Compound, Symmetry, System, Functional, Result
AgSc2C, No. 166, -, mBEEF, density of states within about 0.2 eV of the Fermi level 0.868 states/eV per atom; mean Fermi velocity 2.956 10⁵ m/s
FePtF6, R-3, on the lattice of CuPtF6, PBEsol, density of states within about 0.2 eV of the Fermi level 0.300 states/eV per atom; spin polarisation near the Fermi level -99.99 %; largest spin moment on one atom 3.647 μB